[r2SCAN] VNi3Se4 (P-43m, cubic): site moments (Ni) = 0.72 μB, site moments (V) = 0.10 μB, site moments (Se) = 0.08 μB
[r2SCAN+rVV10] AuRb2Br2Cl2 (P-1, triclinic): electron mass (at 12° from [011]) = 4.0 m_e, electron mass (at 12° from [101]) = 12 m_e